DFT results

We ran r2SCAN on Ga₄PtMg (Cmcm, No. 63) and found that its imaginary part of the interband dielectric function at 0.5 eV is 94, its imaginary part of the interband dielectric function at 0.75 eV is 74, its imaginary part of the interband dielectric function at 1 eV is 58, its imaginary part of the interband dielectric function at 1.25 eV is 42, its imaginary part of the interband dielectric function at 1.5 eV is 30 and its imaginary part of the interband dielectric function at 2 eV is 30. We ran PBEsol on ScNbO4 (C2/m) and found that its modulus of rigidity (Hill average) is 51.72 GPa, its Young's modulus (Voigt–Reuss–Hill average) is 140.4 GPa, its VRH Poisson's ratio is 0.357, its isotropic aggregate VP is 7.527 km s⁻¹ and its vt (polycrystal) is 3.544 km s⁻¹. We ran r²SCAN+rVV10 on Na₂K₂TeS (P4mm, No. 99) and found that its electron effective mass m* is 0.30 m_0. When B₆Ge (R3̄m, No. 166) is calculated with r2SCAN, the softest optical mode frequency at q = 0 (negative if unstable) is 146.5 cm⁻¹. We ran r²SCAN+rVV10 on Bi₅La (Cmmm, No. 65) and found that its CIE 1976 lightness is 87, its CIELAB a* (+ red, − green) is 0.00, its CIELAB yellow-blue coordinate b* is 1 and its C* (CIELAB color) is 1. We ran r2SCAN on V₄ZrS₈ (P6₃/mmc, No. 194) and found that its magnetic moment per atom is 0.00 μB per atom. We ran r2SCAN on Au₂CaS₂ (I4₁/amd, No. 141) and found that its valence-band hole effective mass within the ab plane is 0.48 m_0 and its c-axis hole effective mass is 1.9 m_0. We ran r²SCAN+rVV10 with HSE06 band edges on an Ag-on-As antisite defect (AgAs) in AgRb₂As₃Se₆ (P2₁/c, No. 14) (Wyck. 4e, frac. coords [0.28, 0.09, 0.65]) and found that its no. of unpaired e⁻ (charge +1) is 1, its no. of unpaired e⁻ (charge 0) is 0.00, its no. of unpaired e⁻ (charge -1) is 1 and its no. of unpaired e⁻ (charge -2) is 0.00.